Crystal; Symmetry; Theory; Remark; Highest optical phonon frequency at Γ [cm-1]
SnRe2O9; C2/c, monoclinic; r2SCAN; without LO-TO splitting; 1056